According to r²SCAN, RhIr2Zn3Ga3 (P-62m) has a ρλ along the worst axis of 19.2 ×10⁻¹⁶ Ω m².